Simulation summary

Within PET-OMat-S (machine-learned potential), hexagonal FeGe in P6/mmm is found to have a unit cell volume (Z = 3) of 86.43 Å³.
CuFeSe2 in P-42m was studied in r2SCAN+D4, where its unit cell volume (8 atoms) equals 167.5 Å³ and its volume per atom equals 20.94 Å³.
LiSi₂P₃ in Cc, no. 9 was studied in r2SCAN+rVV10, where its unit cell volume (24 atoms) equals 448.8 Å³.
Within r2SCAN meta-GGA, Al₃In₂P₂Sb₃ in Imm2, no. 44 is found to have a unit cell volume of 551.6 Å³ and a number of formula units Z of 2.
Nb2O5 in Pmmn was studied in AM05, where its unit cell volume equals 195.7 Å³ and its number of formula units Z equals 2.
KNd₂S₃ in P6₃/mmc, no. 194 was studied in r2SCAN meta-GGA, where its unit cell volume (Z = 2) equals 316.7 Å³.
ordered Mg₀.₂₅Cd₀.₂₅Zn₀.₅BeTe₂ in P4̄, no. 81 was studied in r2SCAN meta-GGA, where its unit cell volume (16 atoms) equals 427.2 Å³ and its volume per atom equals 26.70 Å³.
Within DFT-LDA, ZrCr₃Al₂C₂ in P3m1, no. 156 is found to have a unit cell volume of 95.49 Å³, a number of formula units Z of 1 and a volume per atom of 11.94 Å³.
Within r2SCAN meta-GGA, Li4ThU3Se8 in R-3m is found to have a unit cell volume (hexagonal axes, Z = 3) of 1169 Å³.
Within r2SCAN meta-GGA, SrAl₃B in Pmmm, no. 47 is found to have a unit cell volume of 1177 Å³, a number of atoms in the cell of 60 and a volume per atom of 19.61 Å³.
MgPt₄Zn₃ in I4/mmm, no. 139 was studied in MACE-MPA-0 (machine-learned potential), where its unit cell volume equals 237.6 Å³ and its number of formula units Z equals 2.
Within SevenNet-0 (machine-learned potential), Nb₂GeS in Imm2, no. 44 is found to have a unit cell volume (8 atoms) of 135.0 Å³ and a volume per atom of 16.88 Å³.
ZrTiSiGe in Pmmm, no. 47 was studied in DFT (PBEsol), where its unit cell volume equals 66.08 Å³ and its number of formula units Z equals 1.
Within DFT (PBEsol), TaSiC₂ in P4̄m2, no. 115 is found to have a unit cell volume of 48.89 Å³, a number of formula units Z of 1 and a volume per atom of 12.22 Å³.
Within optB88-vdW, ScNi₅Al₄ in P4/mmm, no. 123 is found to have a unit cell volume (10 atoms) of 127.3 Å³.
Within DFT (PBEsol), NbVRu₃Pb₂ in R3m, no. 160 is found to have a unit cell volume (hexagonal axes) of 361.9 Å³ and a number of atoms in the cell of 21.
Within rMS-RPBEl, BaCu2P4 in I4/mmm is found to have a unit cell volume of 268.2 Å³ and a number of formula units Z of 2.
Within rSCAN, ReNiP in F4̄3m, no. 216 is found to have a unit cell volume (Z = 4) of 163.9 Å³.
Within DFT (PBEsol), Sc₄Ir₃RhPt₄Zn₄ in P4̄3m, no. 215 is found to have a unit cell volume of 239.1 Å³, a number of formula units Z of 1 and a volume per atom of 14.94 Å³.
Na₂MgCl₄ in Pbam, no. 55 was studied in r2SCAN meta-GGA, where its unit cell volume (14 atoms) equals 310.5 Å³ and its volume per atom equals 22.18 Å³.
Within r2SCAN meta-GGA, Cu₂AuZn in I4̄m2, no. 119 is found to have a unit cell volume of 108.2 Å³, a number of formula units Z of 2 and a volume per atom of 13.53 Å³.
ordered Ga₀.₅Al₀.₅P₀.₇₅Sb₀.₂₅ in P3m1, no. 156 was studied in DFT (PBEsol), where its unit cell volume equals 177.8 Å³ and its number of atoms in the cell equals 8.
Within r2SCAN+rVV10, CdSe in R3̄m, no. 166 is found to have a unit cell volume (hexagonal axes) of 357.7 Å³ and a number of atoms in the cell of 12.
VTi₃Si₃Ge in Pm, no. 6 was studied in PET-OMAD-S (machine-learned potential), where its unit cell volume equals 113.5 Å³ and its number of atoms in the cell equals 8.